DFT results

Compound, Symmetry, Case, Theory, Result
ScIn2N3, "P-3m1, no. 164", "under biaxial strain of -2.25% in the (0001) plane, other dimensions fixed", r2SCAN, E_strained − E_unstrained 20.99 meV per atom; average in-plane stress (tensile positive) -12.32 GPa
CdZnS2, "R3m, no. 160", "uniaxial ε_[0001] = -2.4%, ε⊥ = 0", PBEsol, E_strained − E_unstrained 5.456 meV per atom; uniaxial stress σ (positive in tension) -3.042 GPa